{"compound": "yttrium iron cobalt silicide Y2Fe3CoSi4", "space_group": "P-4m2", "method": "r2SCAN", "μ_Co [Bohr magnetons]": 0.44}
{"compound": "ScGdGe2O7", "space_group": "C2", "method": "r2SCAN", "μ_Gd [Bohr magnetons]": 6.85}
{"compound": "gallium plutonium fluoride GaPuF6", "space_group": "Fm-3m", "method": "r2SCAN+U", "μ_Pu [Bohr magnetons]": 4.40}
{"compound": "manganese tin oxide MnSn2O6", "space_group": "P4_2/mnm", "method": "r2SCAN+U", "μ_Mn [Bohr magnetons]": 2.67}
{"compound": "GdCuAl", "space_group": "P-62m", "method": "r2SCAN", "μ_Gd [Bohr magnetons]": 7.19}
{"compound": "cesium hexabromouranate(IV) (Cs2UBr6)", "space_group": "Fm-3m", "method": "r2SCAN+U", "μ_U [Bohr magnetons]": 1.96}
{"compound": "Sc4TiAu5 intermetallic", "space_group": "P4/mmm", "method": "r2SCAN", "μ_Ti [Bohr magnetons]": 1.03}
{"compound": "sodium lithium rhenium fluoride NaLiReF6", "space_group": "P-31c", "method": "r2SCAN", "μ_Re [Bohr magnetons]": 1.49, "μ_F [Bohr magnetons]": 0.07}
{"compound": "niobium manganese gallium carbide Nb3MnGa2C2", "space_group": "P3m1", "method": "r2SCAN", "μ_Mn [Bohr magnetons]": 2.91}
{"compound": "FeNi2Cu intermetallic", "space_group": "I4/mmm", "method": "r2SCAN", "μ_Fe [Bohr magnetons]": 3.12, "μ_Ni [Bohr magnetons]": 0.66, "μ_Cu [Bohr magnetons]": 0.04}
{"compound": "TcTl2BrCl6", "space_group": "P1", "method": "r2SCAN+rVV10", "μ_Tc [Bohr magnetons]": 1.88, "μ_Br [Bohr magnetons]": -0.20}
{"compound": "La5CoRe3O16", "space_group": "P-1", "method": "r2SCAN+U", "μ_Co [Bohr magnetons]": 2.58}
{"compound": "Fe6CoGe", "space_group": "P4/mmm", "method": "r2SCAN", "μ_Co [Bohr magnetons]": 2.04, "μ_Ge [Bohr magnetons]": -0.07}
{"compound": "CrCuTeO6", "space_group": "P4_2nm", "method": "r2SCAN+U", "μ_Cu [Bohr magnetons]": -0.98, "μ_Cr [Bohr magnetons]": 2.25}
{"compound": "Cr2FeIr intermetallic", "space_group": "Pmmm", "method": "r2SCAN", "μ_Fe [Bohr magnetons]": 3.01, "μ_Ir [Bohr magnetons]": 0.25}
{"compound": "Nb3V3Sn2 intermetallic", "space_group": "R32", "method": "r2SCAN", "μ_Nb [Bohr magnetons]": -0.24, "μ_V [Bohr magnetons]": 1.00, "μ_Sn [Bohr magnetons]": -0.03}
{"compound": "Zr2NiCu intermetallic", "space_group": "Pm", "method": "r2SCAN", "μ_Ni [Bohr magnetons]": 0.05}
{"compound": "thallium manganese uranium selenide Tl2MnU2Se6", "space_group": "C2/m", "method": "r2SCAN+rVV10", "μ_Mn [Bohr magnetons]": 4.41, "μ_U [Bohr magnetons]": 2.07}
{"compound": "lithium calcium vanadium fluoride LiCaVF6", "space_group": "P312", "method": "r2SCAN+U", "μ_V [Bohr magnetons]": 1.54}
{"compound": "scandium iron cobalt boride Sc2FeCo5B2", "space_group": "P4/mbm", "method": "r2SCAN", "μ_Sc [Bohr magnetons]": -0.20, "μ_Fe [Bohr magnetons]": 3.10, "μ_B [Bohr magnetons]": -0.05}
{"compound": "Ti3MnNi2Al3 intermetallic", "space_group": "P-62m", "method": "r2SCAN", "μ_Ti [Bohr magnetons]": 0.15, "μ_Mn [Bohr magnetons]": -0.28, "μ_Ni [Bohr magnetons]": 0.13}
{"compound": "TiVMnCo", "space_group": "F-43m", "method": "r2SCAN", "μ_Ti [Bohr magnetons]": -0.08, "μ_V [Bohr magnetons]": 0.39, "μ_Mn [Bohr magnetons]": -0.33, "μ_Co [Bohr magnetons]": 1.25}
{"compound": "Ce3Al intermetallic", "space_group": "Pm-3m", "method": "r2SCAN", "μ_Ce [Bohr magnetons]": 1.09, "μ_Al [Bohr magnetons]": -0.08}
{"compound": "Y4CoRh3 intermetallic", "space_group": "P4/mmm", "method": "r2SCAN", "μ_Co [Bohr magnetons]": 1.47}